First-principles data

compound  space group  system  method  remark  result
CoAl2O4  Fd-3m  (100) surface, ending in half a plane of Co over 2 O  r²SCAN+U  -  μ_loc (topmost Co atoms) 2.46 Bohr magnetons
RuY2B10  Pbam  -  DFT (r2SCAN)  -  average interband ε₂ between 800 and 2500 nm 9.4
Ga3Pt12Fe  P4/mmm  -  DFT (r2SCAN)  -  electric field gradient Vzz at Fe -0.78 ×10²¹ V/m²; EFG asymmetry parameter η at the Fe site 0.13
Ag2Ba2AsP  P-6m2  for T = 300 K  r²SCAN+rVV10  -  κ_lat (a axis) 3.2 W/m·K; lattice thermal conductivity along the b axis 3.2 W/m·K; lattice thermal conductivity κl in the c direction 2.8 W/m·K
HfTe2(0001) deposited on TiN(100)  -  -  r²SCAN+rVV10  -  interface separation energy 0.730 J m⁻²; shortest nearest-neighbor distance across the interface 3.05 Å; work function of HfTe2 minus that of TiN 1.96 eV
CrV2B6  P6/mmm  -  DFT (r2SCAN)  the magnetic order is undecided  largest local moment 2.24 Bohr magnetons; μ0M 0.40 T; Fermi-level spin polarization magnitude 1 %; ferromagnetic stabilization energy relative to the lowest competing magnetic order -2 meV per magnetic atom
ZnHg3Se4  I-42m  -  revM06  -  calculated smallest direct gap 1.768 eV
Ir3In2S2  R-3m  -  DFT (r2SCAN)  -  rigidity modulus 64.5 GPa; elastic modulus (E) 166 GPa; negative ratio of transverse to axial strain 0.29; density ρ 11.4 g/cm^3; bulk modulus (K) 129 GPa; elastic anisotropy index Aᵁ 0.26